Computed values

Crystal; Space group; System; Functional; Remark; Result
tetragonal TiAgZnIn(110) slab; P4mm; thickness t = 8.4 Å; v2-sregTM; -; density of states within about 0.2 eV of the Fermi level 0.719 states/eV per atom
tetragonal Ir₃Pt; P4/mmm; -; HISS; -; "density of states within about 0.2 eV of the Fermi level 0.674 states/eV per atom; mean Fermi velocity 7.196 10⁵ m/s"
tetragonal CuNi₂Sn; P4/mmm; -; DFT (r2SCAN); -; "density of states within about 0.2 eV of the Fermi level 0.492 states/eV per atom; mean Fermi velocity 5.219 10⁵ m/s"
ZrPtGa; P63/mmc; -0.75% uniaxial strain along [11-20]; DFT (LDA); -; "density of states within about 0.2 eV of the Fermi level 0.536 states/eV per atom; energy relative to the unstrained cell 0.538 meV/atom; uniaxial stress, positive in tension -1.659 GPa"
Ti4AlC2Se; P-6m2; -; HSE12; -; density of states within about 0.2 eV of the Fermi level 0.153 states/eV per atom
tetragonal SrMg₂Zn₂; I4/mmm; -; r²SCAN+rVV10; -; density of states within about 0.2 eV of the Fermi level 0.569 states/eV per atom
tetragonal Y₂HfIr₃; P4/mmm; -; DFT (r2SCAN); -; density of states within about 0.2 eV of the Fermi level 0.381 states/eV per atom
tetragonal MgMo₂Au₃; P4/mmm; with the lattice vectors of MgMo₂Rh₃; hybrid DFT (HSE06); -; density of states within about 0.2 eV of the Fermi level 0.553 states/eV per atom
TaMo2S3Se3; Cm; -; mTASK; -; density of states within about 0.2 eV of the Fermi level 0.262 states/eV per atom
Rh3Cu; R-3m; (10-10) surface, 7.7 Å film; BEEF-vdW; -; density of states within about 0.2 eV of the Fermi level 1.516 states/eV per atom
orthorhombic TiTaMo₄(010) slab; Cmmm; thickness t = 4.8 Å; DFT (r2SCAN); doubtful; density of states within about 0.2 eV of the Fermi level 1.844 states/eV per atom
tetragonal CoPtNi₂Al₄; I4mm; -; optB88-vdW; -; density of states within about 0.2 eV of the Fermi level 0.595 states/eV per atom
cubic YbNi₄Cd; F-43m; under biaxial strain of -1% in the (111) plane; DFT (r2SCAN); -; "density of states within about 0.2 eV of the Fermi level 2.658 states/eV per atom; energy relative to the unstrained cell 2.354 meV/atom; mean in-plane stress, positive in tension -2.819 GPa"
orthorhombic ordered Sn₀.₂₅Si₀.₇₅; Cmcm; -; TASK; -; density of states within about 0.2 eV of the Fermi level 0.119 states/eV per atom
WTaAs3; C2/m; (100) surface, 5.5 Å film; hybrid DFT (HSE06); -; density of states within about 0.2 eV of the Fermi level 0.539 states/eV per atom
InAl3N2As2; P3m1; -; revTPSS; -; density of states within about 0.2 eV of the Fermi level 0.070 states/eV per atom
rhombohedral MgTi₃Cu₄; R-3m; -; DFT (PBEsol); -; "density of states within about 0.2 eV of the Fermi level 0.918 states/eV per atom; spin polarisation near the Fermi level 5.75 %; shear modulus (Hill average) 43.62 GPa; Young's modulus (Hill average) 117.4 GPa; elastic constant C11 207.4 GPa; elastic constant C12 96.40 GPa"
rhombohedral Ge₆Si₃C; R3m; (0001) plane strained biaxially by +2.4%, remaining dimensions unchanged; GFN1-xTB (tight binding); -; density of states within about 0.2 eV of the Fermi level 0.095 states/eV per atom
monoclinic HfSnSe₄; P2/m; -; DFT (r2SCAN); -; density of states within about 0.2 eV of the Fermi level 0.156 states/eV per atom
tetragonal Lu₄CNO₂; I4/mmm; -; OFR2; -; density of states within about 0.2 eV of the Fermi level 0.162 states/eV per atom
In4NPBi2; P3m1; at 2 GPa; DFT (PBEsol); doubtful; density of states within about 0.2 eV of the Fermi level 0.446 states/eV per atom
tetragonal Ti₂Ru₃Al; P4/mmm; (001) plane strained biaxially by +3.6%, remaining dimensions unchanged; r²SCAN+SOC; doubtful; density of states within about 0.2 eV of the Fermi level 0.476 states/eV per atom
Ta3Cu5; P4/mmm; +1.6% biaxial strain in the (001) plane; DFT (PBEsol); -; "density of states within about 0.2 eV of the Fermi level 0.891 states/eV per atom; mean in-plane stress, positive in tension 2.592 GPa"
tetragonal YZnSn₂; P4/nmm; under biaxial strain of +1% in the (001) plane; DFT (r2SCAN); -; "density of states within about 0.2 eV of the Fermi level 0.378 states/eV per atom; energy relative to the unstrained cell 1.729 meV/atom; mean in-plane stress, positive in tension 1.249 GPa"